Simulation summary

According to hybrid DFT (HSE06), SnHgCu2S2Se2 [C2, no. 5] has a unit cell volume (16 atoms) of 370.6 Å³.